The (001) surface of tetragonal As₃Ca₂Rh₄Sc (space group P-4m2) (outermost layer As, subsurface 2 Rh and, on the other side, outermost layer Ca, subsurface Rh) was studied in r²SCAN, where its surface energy γ̄ (mean of top and bottom surfaces) equals 1.27 J/m2 and its mean direction-averaged surface stress (tensile positive) equals 0.7 N/m. Within r²SCAN, rhombohedral ordered Zn₀.₂Cd₀.₈Se (space group R3m) is found to have a volume per atom of 27.6 Å3/atom.